crystal, space group, method, calculated G0W0 band gap without excitonic effects [eV]
Ca2Ni3O8, C2/m, "G0W0@r2SCAN, before the exciton", 2.00